formula; space group; case; theory; remark; result
beta-Ga2O3; C2/m; Be on Ga's site next to N on O's site; r²SCAN; "Be_Ga–N_O(+4) has rearranged away from the named sites; Be_Ga–N_O(+4) may not be converged; the host may rearrange around Be_Ga–N_O(+4)"; metastable (4+/5+) level relative to the valence band maximum -0.71 eV
indium gallium zinc oxide (InGaZnO₄); P2/m, no. 10; oxygen–gallium divacancy (V_O–V_Ga), ordered alloy; HSE; -; "metastable (0/+) level relative to the valence band maximum 0.86 eV; metastable (0/+) level's depth below the conduction band minimum 2.13 eV"
wurtzite GaN; P63mc; In on Ga's site next to interstitial Ga; r²SCAN; -; "metastable (2+/3+) level relative to the valence band maximum 1.38 eV; metastable (+/2+) level relative to the valence band maximum 1.48 eV"
cubic scandium sesquioxide; -; Si–Si complex (Si_Sc–Si_Sc); r²SCAN; some electrons of Si_Sc–Si_Sc(-4) may be the host's own; metastable (4-/3-) level relative to the valence band maximum 4.14 eV
hafnium zirconate (HfZrO₄); Pc, no. 7; vacancy–W complex (V_Zr–W_Hf), ordered alloy; HSE; a level of W_Hf–v_Zr may be missing; "metastable (-/0) level relative to the valence band maximum 1.80 eV; metastable (-/0) level's depth below the conduction band minimum 3.78 eV; metastable (2-/-) level relative to the valence band maximum 1.46 eV; metastable (2-/-) level's depth below the conduction band minimum 4.12 eV; metastable (5-/4-) level relative to the valence band maximum 5.46 eV; metastable (5-/4-) level's depth below the conduction band minimum 0.13 eV"
bromellite (beryllium monoxide); -; Li–F complex (Li_Be–F_O); HSE; -; "metastable (-/0) level relative to the valence band maximum 9.05 eV; metastable (-/0) level's depth below the conduction band minimum 0.53 eV; metastable (2-/-) level relative to the valence band maximum 8.05 eV; metastable (2-/-) level's depth below the conduction band minimum 1.53 eV"
magnesium monoxide (MgO); Fm-3m, no. 225; N–Ga complex (N_O–Ga_Mg); r²SCAN; -; "metastable (-/0) level relative to the valence band maximum 5.56 eV; metastable (2-/-) level relative to the valence band maximum 5.58 eV"
zincblende gallium monoarsenide; F-43m, no. 216; Si–O complex (Si_Ga–O_As); r²SCAN; O_As–Si_Ga(-2) has rearranged away from the named sites; metastable (2-/-) level relative to the valence band maximum 0.54 eV
rutile titanium(IV) oxide; P4₂/mnm, no. 136; Mg–Mg complex (Mg_Ti–Mg_Ti); HSE; "sensitive to the host's soft mode; Mg_Ti–Mg_Ti(-4) may not be converged"; "metastable (4-/3-) level relative to the valence band maximum 0.40 eV; metastable (4-/3-) level's depth below the conduction band minimum 2.99 eV"
alpha-Al2O3; R-3c; Cl on O's site next to Ga on Al's site; r²SCAN; -; "metastable (0/+) level relative to the valence band maximum 6.00 eV; metastable (-/0) level relative to the valence band maximum 5.69 eV"
ferroelectric orthorhombic hafnium(IV) oxide; -; F–Al complex (F_O–Al_Hf); r²SCAN; -; "metastable (-/0) level relative to the valence band maximum 4.86 eV; metastable (2-/-) level relative to the valence band maximum 4.61 eV"
alpha-quartz germanium(IV) oxide; P3₁21, no. 152; vacancy–Y complex (V_O–Y_Ge); r²SCAN; -; metastable (0/+) level relative to the valence band maximum 2.75 eV
h-boron nitride; P6₃/mmc, no. 194; vacancy–C complex (V_N–C_B); r²SCAN; C_B–v_N can rearrange into a lower defect; "metastable (-/0) level relative to the valence band maximum 3.64 eV; metastable (2-/-) level relative to the valence band maximum 2.98 eV"